Computed values

* Al₂Co [Fm-3m, no. 225]: PET-OMat-S (machine-learned potential) cell volume 181.2 Å³, number of atoms in the cell 12
* Ag₂CaSn₂Y [P-3m1, no. 164]: SOGGA unit cell volume 139.9 Å³, number of atoms in the cell 6
* Ba₂Br₆Ca [Immm, no. 71]: DFT-r2SCAN unit cell volume (18 atoms) 641.7 Å³
* LaO₄Y [P1, no. 1]: DFT-HSE06 volume of the unit cell (Z = 2) 169.9 Å³
* InLuO₃ [Pnma, no. 62]: DFT-r2SCAN unit-cell volume (Z = 4) 252.1 Å³, volume per atom 12.60 Å³
* CuLa₂O₂ [I4/mmm, no. 139]: SevenNet-l3i5 (machine-learned potential) unit cell volume 228.4 Å³, number of formula units Z 2, volume per atom 22.84 Å³
* TaCoSi [Pnma]: GAM volume of the conventional unit cell 154.3 Å³, number of atoms in the cell 12
* Zr4MoN5 [R-3m]: DFT-PBEsol unit cell volume (hexagonal axes, Z = 3) 341.7 Å³
* cubic Laves phase Al₂Ce: BLYP unit cell volume (24 atoms) 532.3 Å³
* AsInSr [P3m1, no. 156]: DFT-r2SCAN unit cell volume (3 atoms) 90.63 Å³
* AlB2-type BaGa₂: DFT-PBEsol unit cell volume (Z = 1) 83.32 Å³
* CdF₆KRh [Imma, no. 74]: DFT-r2SCAN volume of the unit cell (Z = 4) 608.4 Å³, volume per atom 16.90 Å³
* B₂La₃N₄ [Immm, no. 71]: DFT-r2SCAN cell volume 256.5 Å³, number of formula units Z 2
* AgO₅RuTa [P2₁/c, no. 14]: DFT-r2SCAN conventional cell volume (64 atoms) 761.6 Å³
* Mg₂S₃SeZn₂ [P3m1, no. 156]: DFT-PBEsol unit cell volume 173.6 Å³, number of formula units Z 1
* BCo₄ILa₃Si₃ [Imm2, no. 44]: DFT-r2SCAN unit-cell volume (24 atoms) 468.7 Å³
* MgB2GeO6 [R-3]: TPSS unit cell volume (hexagonal axes) 265.2 Å³, number of formula units Z 3, volume per atom 8.840 Å³
* BaGeLi₂S₂Se₂ [Fmm2, no. 42]: PET-OMAD-S (machine-learned potential) unit cell volume 748.2 Å³, number of atoms in the cell 32
* InP [R-3m]: PBE+D3(BJ) conventional cell volume (hexagonal axes, 12 atoms) 311.1 Å³
* Pb₃SeTe₅Zn₃ [P2/m, no. 10]: DFT-r2SCAN unit cell volume 339.2 Å³, number of formula units Z 1
* Cd₂MgTe₄Zn [I-4, no. 82]: r2SCAN+rVV10 unit cell volume 520.6 Å³, number of formula units Z 2, volume per atom 32.54 Å³
* Pt7Cu [Fm-3m]: WC cell volume (Z = 4) 470.6 Å³
* Hf3S2SeTe3 [R3]: r2SCAN+D3(BJ) unit cell volume (hexagonal axes) 731.3 Å³, number of formula units Z 3, volume per atom 27.08 Å³
* Sb [C2/m, no. 12]: r2SCAN+D4 volume of the unit cell (4 atoms) 123.4 Å³